First-principles data

| compound | symmetry | case | functional | (0/-) CTL above the VBM [eV] | (0/-) CTL below the CBM [eV] |
|---|---|---|---|---|---|
| GaGeO₃ | P3̄1m | N_O | HSE06 | 2.07 | 1.86 |